{"compound": "trigonal ReMoS2SeTe", "space_group": "#156", "system": "1/1 superlattice", "method": "DFT (LDA)", "mean density of states in a window of roughly ±0.4 eV centred on EF [states/eV per atom]": 0.355}
{"compound": "W2MoCo2Ni7", "space_group": "C2/m", "method": "hybrid DFT (HSE06)", "mean density of states in a window of roughly ±0.4 eV centred on EF [states/eV per atom]": 0.615}
{"compound": "rhombohedral Mg4ZrNb3N8", "space_group": "#166", "method": "DFT (r2SCAN)", "mean density of states in a window of roughly ±0.4 eV centred on EF [states/eV per atom]": 0.269}
{"compound": "tetragonal CrPd9Ag2", "space_group": "#123", "system": "magnetic moments reversed on every other (110) plane", "method": "MVS", "mean density of states in a window of roughly ±0.4 eV centred on EF [states/eV per atom]": 1.057, "maximum atom-resolved spin moment [μ_B]": 3.506}
{"compound": "W2TiMoTe8", "space_group": "P3m1", "system": "-0.8% uniaxial strain along [1-100]", "method": "r²SCAN+rVV10", "mean density of states in a window of roughly ±0.4 eV centred on EF [states/eV per atom]": 0.238, "elastic strain energy [meV per atom]": 0.603, "σ (uniaxial, tension positive) [GPa]": -0.838}
{"compound": "trigonal PtTiNb2S8", "space_group": "#156", "system": "at 1.5 gigapascals", "method": "GFN1-xTB (tight binding)", "mean density of states in a window of roughly ±0.4 eV centred on EF [states/eV per atom]": 0.912}
{"compound": "Pd9NiSn2", "space_group": "P4/mmm", "method": "hybrid DFT (HSE06)", "remark": "not the ground state; doubtful", "mean density of states in a window of roughly ±0.4 eV centred on EF [states/eV per atom]": 0.652}
{"compound": "tetragonal Ru6IrAg", "space_group": "#123", "system": "Ir_Ag⁰, simulation box of 32 atoms", "method": "HSEsol", "mean density of states in a window of roughly ±0.4 eV centred on EF [states/eV per atom]": 0.843}
{"compound": "tetragonal BaIn3Sb", "space_group": "#107", "method": "DFT (PBEsol)", "mean density of states in a window of roughly ±0.4 eV centred on EF [states/eV per atom]": 0.465, "maximum phonon frequency at Γ (simulation cell) [1/cm]": 152.2}
{"compound": "orthorhombic LaPt2Zn2", "space_group": "#69", "method": "hybrid DFT (HSE06)", "mean density of states in a window of roughly ±0.4 eV centred on EF [states/eV per atom]": 0.389}
{"compound": "Zr2Mn2Co2SnPb", "space_group": "P-4m2", "system": "1 + 1 superlattice", "method": "DFT (PBEsol)", "remark": "not the ground state", "mean density of states in a window of roughly ±0.4 eV centred on EF [states/eV per atom]": 1.224, "DOS spin polarization near EF [%]": -45.23, "maximum atom-resolved spin moment [μ_B]": 2.567}
{"compound": "orthorhombic La2AsSe", "space_group": "#69", "method": "BEEF-vdW", "mean density of states in a window of roughly ±0.4 eV centred on EF [states/eV per atom]": 0.536, "ΔE vs. Pmmn order [meV per atom]": -1.818}